Calculated properties

compound	symmetry	theory	mean distance from the As site to its 6 nearest neighbours [Å]
Ge<sub>2</sub>BiAsSe<sub>5</sub>	Cm	PBEsol	2.762